DFT results

Cr₄CoIr₃ (space group #139) by DFT (r2SCAN) => Cr 3d partial density of states at the Fermi level per eV per Cr atom 1.11, Co 3d partial density of states at the Fermi level per eV per Co atom 1.32, Ir 5d partial density of states at the Fermi level per eV per Ir atom 0.81
Zn₂C (space group #194), lattice fixed to that of Al₂C by DFT (r2SCAN) => D(E) averaged from about 0.2 eV below to about 0.2 eV above E_F 0.423 states/eV per atom
Ba₃ZnSb₂O₉ (space group #194), T/K = 600 by DFT (r2SCAN) => lattice thermal conductivity along the a axis 1.2 W/(m K), κ_L,b 1.2 W/(m K), c-axis phonon thermal conductivity k_ph 1.3 W/(m K)
SrPdCu4 (space group P-6m2) by DFT (r2SCAN) (remark: metallic, and in good metals electrons carry most of the heat) => electronic thermal conductivity κ_e at 300 K estimated using the Wiedemann-Franz law 86 W/(m K), bulk/shear modulus ratio 2.53, longitudinal speed of sound 4.47 km/s, transverse speed of sound 2.27 km/s, average sound velocity 2.55 km/s, Debye characteristic temperature 300 K, theoretical minimum κ_L 0.78 W/(m K)
amorphous W69Y31 by DFT (r2SCAN) (remark: a learned potential made the glass) => volumetric mass density 12.3 g/cm^3
Nb₂ZnCl₆ (space group #12) by rVV10 => D(E) averaged from about 0.2 eV below to about 0.2 eV above E_F 0.294 states/eV per atom, shear modulus (VRH average) 18.39 GPa, Hill Young's modulus E_H 47.12 GPa, ν_VRH 0.281
Ta2Ni3S8 (space group Pbam) by DFT (r2SCAN) => K_0 37 GPa
Rb₂InBiBr₆ (space group #225) by LAK => optical absorption threshold at 10 per micron 1.995 eV, reflectance (589 nm) 23.98 %, 589 nm refractive index 2.755, imaginary part of the refractive index at 589 nm 0.631, 193 nm refractive index 1.520, imaginary part of the refractive index at 193 nm 0.571
Ni₅PtAl₆ (space group #65) by DFT (r2SCAN) => interband contribution to ε_2 at 0.5 eV 41, interband contribution to ε_2 at 0.75 eV 10, interband contribution to ε_2 at 1 eV 4.4, interband contribution to ε_2 at 1.25 eV 4.5, interband contribution to ε_2 at 1.5 eV 4.7, interband contribution to ε_2 at 2 eV 7.2
Cd₄Zn₂SeS₃Te₂ (space group #5) by r²SCAN+D4 => theoretical band gap 0.98 eV
Tl₂PdF₅ (space group #123) by hybrid DFT (HSE06) => theoretical smallest valence-to-conduction band separation at the same k-point 3.01 eV
Li₈NbO₆ (space group #2) by r²SCAN and HSE06 => static k value 13.1
Mg₂In₂Se₅ (space group #164), selenium on the indium site, growth conditions giving the lowest defect formation energy by r²SCAN+rVV10 with HSE06 band edges => defect formation energy at the valence band maximum (q = +1) 1.21 eV, defect formation energy at the valence band maximum (q = 0) 1.47 eV, defect formation energy at the valence band maximum (q = -1) 2.36 eV, defect formation energy at the valence band maximum (q = -2) 4.02 eV, defect formation energy at the valence band maximum (q = -3) 5.61 eV
Ba₃AsN (space group #62) by r²SCAN+rVV10 => average Ba Bader charge 1.25 e, average As Bader charge -1.88 e, average N Bader charge -1.88 e
KCu₂VS₄ (space group #40) by DFT (r2SCAN) => refractive index for light polarized along the a axis 2.306, refractive index n_b (E ∥ b) 2.241, n_c 2.535
monoclinic Ga₂O₃, substitutional fluorine impurity at the oxygen site complexed with a substitutional carbon impurity at the oxygen site by DFT (r2SCAN) (remark: the host may rearrange around C_O–F_O(+3)) => metastable (3+/4+) level relative to the valence band maximum 0.84 eV, metastable (2+/3+) level relative to the valence band maximum 1.49 eV
SrCa₂O₃ (space group #71) by derived from HSE06 and from an estimate of the branch point (r²SCAN) => shifted branch point energy E_BP above the conduction band edge -1.863 eV
Li₂PbMgCl₆ (space group #146) by DFT (r2SCAN) => formation energy -1.86 eV/atom
Rb₂KBP₂ (space group #15) by r²SCAN+rVV10 => occupied P 3p band centre relative to the VBM -1.51 eV
Ag₃In₂(PO₄)₃ (space group #15) by hybrid DFT (HSE06) => theoretical smallest valence-to-conduction band separation at the same k-point 3.04 eV, theoretical energy gap including spin-orbit interaction 2.95 eV
K₃Os₂P₃ (space group #11) by DFT (r2SCAN) => total DOS at the Fermi energy calculated with SOC 0.59 per eV per atom, cohesive energy with SOC 4.00 eV/atom
WMnPt₂ (space group #123) by DFT (r2SCAN) => total DOS at the Fermi energy calculated with SOC 0.60 per eV per atom, cohesive energy with SOC 5.72 eV/atom
NiSb₃ (space group #204) by DFT (r2SCAN) => reflectivity (450 nm) 54 %, reflectivity (550 nm) 57 %, reflectivity (633 nm) 60 %, reflectivity (650 nm) 61 %
Sc₄CTe₂Se (space group #10) by DFT (r2SCAN) => absorption cross section per unit volume of a small sphere in water from 400 to 700 nm 11 μm²/μm³, absorption cross section per unit volume of a small sphere in water from 700 to 1350 nm 8.1 μm²/μm³
SrCuSn (space group #44) by DFT (r2SCAN) => atomic volume 24.8 A^3/atom
amorphous Zr-Al-O-N (cation ratio Zr:Al = 77:23, N/(N+O) = 0.28) by r²SCAN+rVV10 (remark: a learned potential made the glass; this method failed its lab check; its conductivities tend to be low) => 600 K thermal conductivity by the Allen-Feldman (AF) method 1.17 W/(m K)
C₇H₅Bi (space group #7) by DFT (LDA) => m_e* 0.72 m_0
BeCr2Se4 (space group Fd-3m) by DFT (r2SCAN) => electron DOS effective mass 1.7 m_0, conduction band effective density of states N_c at 300 K 5.4e+19 per cm³, gap to the next-higher conduction band in the same spin channel 0.07 eV, hole effective mass 1.2 m_0, hole density-of-states effective mass 2.1 m_0, 300 K effective density of valence-band states N_V 7.5e+19 per cm³
NaCuI₂Br₆ (space group #2) by r²SCAN+rVV10 => size of the Cu NMR quadrupolar coupling C_Q 59.1 MHz, highest Cu NQR frequency 29.8 MHz, principal component of the electric field gradient at the iodine site 152 ×10²¹ V/m², EFG asymmetry (I) 0.17, size of the I NMR quadrupolar coupling C_Q 2525 MHz, highest I NQR frequency 753 MHz
Rb₂Au₂ZrTe₄ (space group #21) by r²SCAN+rVV10 => size of the Zr NMR quadrupolar coupling C_Q 5.73 MHz, highest Zr NQR frequency 1.72 MHz, principal component of the electric field gradient at the tellurium site 24.1 ×10²¹ V/m², EFG asymmetry (Te) 0.86
tetragonal CaTiO3 (space group I4/mcm) by DFT (PBEsol) (remark: doubtful) => m_e* 0.75 m_0
tetragonal Rb₂TeI₆ by r²SCAN and r²SCAN+rVV10 (remark: has imaginary modes) => optical dielectric constant 5.30, lattice contribution to the permittivity ε_latt 4.87, index of refraction 2.30, birefringence magnitude 0.102, below-gap reflectance 0.156, electronic polarizability α_e 53.9 Å³ per formula unit